Computed values

intermetallic Zr2VAl3 (R-3m)
functional: hybrid DFT (HSE06)
remark: other calculations of this phase find no net moment
magnetic moment: 1.81 μB/formula unit

AgBiFe2O8 (P1)
functional: r²SCAN+U
magnetic moment: 0.00 μB/formula unit

ZnBi8La8Ca7Ba8O48 (C2/m)
functional: r²SCANh
magnetic moment: 0.00 μB/formula unit

intermetallic Ta2Co3Ru (R-3m)
functional: DFT (r2SCAN)
remark: another spin order may be lower
magnetic moment: 4.7 μB/formula unit